Mg3HgO4 [Cm]; MACE-MPA-0 (machine-learned potential); volume of the unit cell (32 atoms) 432.8 Å³; volume per atom 13.52 Å³